When delafossite CuO2Y (R-3m, no. 166) (+2.4% biaxial strain in the (10-10) plane) is calculated with HSE06, the strain perpendicular to the (10-10) plane is -1.841 %.